La₄MgSi₄ (#62) was studied in r2SCAN, where its cell volume equals 936.7 Å³ and its number of atoms in the cell equals 36.

Within MACE-MPA-0 (machine-learned potential), Ag2Ti3TeP6O24 (R3) is found to have a volume of the unit cell (hexagonal axes) of 1483 Å³ and a number of atoms in the cell of 108.

Within r2SCAN, ordered K₁.₅Na₀.₅RuO₄ (#164) is found to have a cell volume V (14 atoms) of 231.3 Å³.

YSb₂ (#191) was studied in PET-OMat-S (machine-learned potential), where its volume of the conventional unit cell equals 81.51 Å³, its number of formula units Z equals 1 and its volume per atom equals 27.17 Å³.